Calculated properties

HSE06 predicts that potassium fluoroborate [#215] has a unit cell volume (Z = 1) of 98.34 Å³.

r2SCAN gives OsReO4 [#65] a unit cell volume (Z = 2) of 131.3 Å³ and a volume per atom of 10.94 Å³.